At the SevenNet-0 (machine-learned potential) level, SrCu2 in P6/mmm shows a lowest optical phonon at the zone centre (negative if imaginary) of 96.76 cm⁻¹.